First-principles data

Crystal & Symmetry & Functional & Remark & Result \\
\hline
RbKReF$_{6}$ & P$\bar{3}$1c, no. 163 & r²SCAN & - & volume of the conventional unit cell 319.9 Å³; number of atoms in the cell 18 \\
TiFe$_{2}$Pd$_{6}$ & Fmmm, no. 69 & r²SCAN & - & cell volume (36 atoms) 526.7 Å³; volume per atom 14.63 Å³ \\
ZnGa$_{4}$Al$_{5}$ & P2/m, no. 10 & r²SCAN & - & cell volume V (10 atoms) 162.4 Å³ \\
Co7Al2 & P-3m1 & HSE & doubtful & volume of the conventional unit cell (Z = 1) 107.6 Å³ \\
zinc-blende AlP & F-43m & PET-OMat-S (machine-learned potential) & - & cell volume V 167.1 Å³; number of atoms in the cell 8; volume per atom 20.89 Å³ \\
Dy$_{5}$Y$_{3}$Pt$_{2}$Al$_{2}$ & F$\bar{4}$3m, no. 216 & r²SCAN & - & unit cell volume (Z = 8) 2491 Å³; volume per atom 25.95 Å³ \\
Ca$_{3}$CdO$_{4}$ & P4/mmm, no. 123 & SevenNet-l3i5 (machine-learned potential) & - & volume of the conventional unit cell 112.2 Å³; number of formula units Z 1 \\
NaCaCrF$_{6}$ & P6$_{3}$22, no. 182 & r2SCAN+U & - & cell volume V (18 atoms) 243.4 Å³; volume per atom 13.52 Å³ \\
Li2UO4 & I4/mmm & r²SCAN & - & unit cell volume (Z = 2) 195.2 Å³ \\
ordered Cd$_{0.8}$Zn$_{0.2}$Te & R3m, no. 160 & bond-order (force field) & - & unit cell volume (hexagonal axes) 980.1 Å³; number of atoms in the cell 30; volume per atom 32.67 Å³ \\
CoSn2O2F3 & P21/c & r2SCAN+U+rVV10 & - & unit-cell volume 958.1 Å³; number of atoms in the cell 64 \\
SnCdBr2I2 & C2/m & r2SCAN+rVV10 & - & volume of the conventional unit cell 421.4 Å³; number of atoms in the cell 12 \\
ordered Ba$_{0.9}$Sr$_{0.1}$TiO$_{3}$ & P4, no. 75 & revPBE+D3 & - & unit cell volume 642.0 Å³; number of atoms in the cell 50 \\
Hf$_{2}$W$_{5}$N$_{7}$ & C2/m, no. 12 & PET-OMAD-S (machine-learned potential) & - & cell volume 293.4 Å³; number of atoms in the cell 28 \\
Ti$_{2}$FePd$_{9}$ & P4/mmm, no. 123 & GGA-PBEsol & - & cell volume V 172.0 Å³; number of atoms in the cell 12 \\
LiTiRhSn & F$\bar{4}$3m, no. 216 & r²SCAN & - & conventional cell volume 245.3 Å³; number of atoms in the cell 16; volume per atom 15.33 Å³ \\
PuSF & P4/nmm, no. 129 & r²SCAN & - & volume of the unit cell 105.8 Å³; number of formula units Z 2; volume per atom 17.64 Å³ \\
Ti$_{3}$TaC$_{4}$ & P4/mmm, no. 123 & r²SCAN & - & volume of the unit cell 83.28 Å³; number of formula units Z 1 \\
TlInCl$_{2}$F$_{4}$ & C2/m, no. 12 & r²SCAN & - & cell volume V 289.3 Å³; number of atoms in the cell 16; volume per atom 18.08 Å³ \\
YThP$_{2}$ & Pmmn, no. 59 & r²SCAN & - & cell volume 193.2 Å³; number of atoms in the cell 8; volume per atom 24.15 Å³ \\
MgBe$_{2}$H$_{6}$ & C2, no. 5 & r2SCANh & - & cell volume V 168.5 Å³; number of formula units Z 2; volume per atom 9.360 Å³ \\
HfZr$_{2}$V$_{2}$N$_{5}$ & R$\bar{3}$m, no. 166 & GGA-PBEsol & - & volume of the unit cell (hexagonal axes) 311.8 Å³; number of atoms in the cell 30 \\
C$_{2}$H$_{6}$Cl$_{2}$STe & P2$_{1}$, no. 4 & rVV10 & - & unit cell volume 362.6 Å³; number of atoms in the cell 24; volume per atom 15.11 Å³ \\
ScAu$_{2}$ & I4/mmm, no. 139 & GGA-PBE & - & unit cell volume (Z = 2) 112.1 Å³; volume per atom 18.68 Å³ \\